Calculated properties

Calculations on Sr3Gd4O9 (R3, no. 146) with r2SCAN meta-GGA yield a bulk over shear modulus of 2.51, a longitudinal sound speed of 5.19 km/s, a transverse sound speed of 2.65 km/s, a mean sound speed of 2.97 km/s, a Debye temperature of 346 K and a minimum lattice thermal conductivity of 0.89 W/(m K).
With r2SCAN+rVV10, we obtain for MnPdTe2 (R3m) (remark: metallic, and in good metals electrons carry most of the heat) a bulk over shear modulus of 2.66, a longitudinal sound speed of 2.77 km/s, a transverse sound speed of 1.39 km/s, a mean sound speed of 1.55 km/s, a Debye temperature of 157 K and a minimum lattice thermal conductivity of 0.35 W/(m K).
With r2SCAN meta-GGA, we obtain for Ti4NiRh3 (P4/mmm) (remark: metallic, and in good metals electrons carry most of the heat) a bulk over shear modulus of 3.89, a longitudinal sound speed of 5.74 km/s, a transverse sound speed of 2.51 km/s, a mean sound speed of 2.84 km/s, a Debye temperature of 347 K and a minimum lattice thermal conductivity of 1.0 W/(m K).
Calculations on Ca2BiO4 (Pbam, no. 55) with r2SCAN meta-GGA (remark: metallic, and in good metals electrons carry most of the heat) yield a bulk over shear modulus of 2.02, a longitudinal sound speed of 5.63 km/s, a transverse sound speed of 3.07 km/s, a mean sound speed of 3.43 km/s, a Debye temperature of 420 K and a minimum lattice thermal conductivity of 1.1 W/(m K).
With r2SCAN meta-GGA, we obtain for U4Tc7Si6 (Im-3m, no. 229) (remark: metallic, and in good metals electrons carry most of the heat) a bulk over shear modulus of 1.79, a longitudinal sound speed of 5.42 km/s, a transverse sound speed of 3.07 km/s, a mean sound speed of 3.41 km/s, a Debye temperature of 401 K and a minimum lattice thermal conductivity of 1.0 W/(m K).
With r2SCAN meta-GGA, we obtain for HfPd3Au2 (Cmmm, no. 65) (remark: metallic, and in good metals electrons carry most of the heat) a bulk over shear modulus of 2.67, a longitudinal sound speed of 4.17 km/s, a transverse sound speed of 2.09 km/s, a mean sound speed of 2.34 km/s, a Debye temperature of 274 K and a minimum lattice thermal conductivity of 0.72 W/(m K).
Calculations on La8NiSn2 (C2/m, no. 12) with r2SCAN meta-GGA (remark: metallic, and in good metals electrons carry most of the heat) yield a bulk over shear modulus of 2.50, a longitudinal sound speed of 3.11 km/s, a transverse sound speed of 1.59 km/s, a mean sound speed of 1.78 km/s, a Debye temperature of 168 K and a minimum lattice thermal conductivity of 0.35 W/(m K).
Calculations on LaMgRh2 (P4/mmm, no. 123) with r2SCAN meta-GGA (remark: metallic, and in good metals electrons carry most of the heat) yield a bulk over shear modulus of 2.71, a longitudinal sound speed of 4.34 km/s, a transverse sound speed of 2.16 km/s, a mean sound speed of 2.42 km/s, a Debye temperature of 272 K and a minimum lattice thermal conductivity of 0.68 W/(m K).
With r2SCAN+rVV10, we obtain for Mg2Al2Te5 (P-3m1, no. 164) a bulk over shear modulus of 1.78, a longitudinal sound speed of 3.48 km/s, a transverse sound speed of 1.97 km/s, a mean sound speed of 2.19 km/s, a Debye temperature of 211 K and a minimum lattice thermal conductivity of 0.43 W/(m K).
Calculations on CaMo2O4 (Cmcm, no. 63) with r2SCAN+U yield a bulk over shear modulus of 2.36, a longitudinal sound speed of 6.75 km/s, a transverse sound speed of 3.51 km/s, a mean sound speed of 3.93 km/s, a Debye temperature of 511 K and a minimum lattice thermal conductivity of 1.5 W/(m K).
With r2SCAN meta-GGA, we obtain for YCu6Al6 (Immm, no. 71) (remark: metallic, and in good metals electrons carry most of the heat) a bulk over shear modulus of 1.46, a longitudinal sound speed of 6.49 km/s, a transverse sound speed of 3.88 km/s, a mean sound speed of 4.30 km/s, a Debye temperature of 528 K and a minimum lattice thermal conductivity of 1.3 W/(m K).
Calculations on Sr2CuGaO3S (P4/nmm, no. 129) with r2SCAN meta-GGA yield a bulk over shear modulus of 1.77, a longitudinal sound speed of 5.76 km/s, a transverse sound speed of 3.27 km/s, a mean sound speed of 3.63 km/s, a Debye temperature of 442 K and a minimum lattice thermal conductivity of 1.1 W/(m K).
With r2SCAN meta-GGA, we obtain for SrAuZn2Sn (I4mm, no. 107) (remark: metallic, and in good metals electrons carry most of the heat) a bulk over shear modulus of 2.67, a longitudinal sound speed of 3.51 km/s, a transverse sound speed of 1.76 km/s, a mean sound speed of 1.97 km/s, a Debye temperature of 207 K and a minimum lattice thermal conductivity of 0.49 W/(m K).
With r2SCAN+rVV10, we obtain for MnGa2Te3S (P1, no. 1) a bulk over shear modulus of 1.86, a longitudinal sound speed of 3.47 km/s, a transverse sound speed of 1.94 km/s, a mean sound speed of 2.16 km/s, a Debye temperature of 210 K and a minimum lattice thermal conductivity of 0.44 W/(m K).
With r2SCAN meta-GGA, we obtain for La3Y2Ga3O12 (Ia-3d, no. 230) a bulk over shear modulus of 2.22, a longitudinal sound speed of 6.21 km/s, a transverse sound speed of 3.29 km/s, a mean sound speed of 3.68 km/s, a Debye temperature of 453 K and a minimum lattice thermal conductivity of 1.2 W/(m K).
Calculations on Y2TiPd3Ga4 (P-4m2, no. 115) with r2SCAN meta-GGA (remark: metallic, and in good metals electrons carry most of the heat) yield a bulk over shear modulus of 4.90, a longitudinal sound speed of 4.40 km/s, a transverse sound speed of 1.76 km/s, a mean sound speed of 2.00 km/s, a Debye temperature of 224 K and a minimum lattice thermal conductivity of 0.63 W/(m K).